Simulation summary

We ran DFT-r2SCAN on FeNi$_{4}$GeTe$_{2}$ in R3m and found that its volume of the unit cell (hexagonal axes) is 418.6 Å³ and its number of atoms in the cell is 24.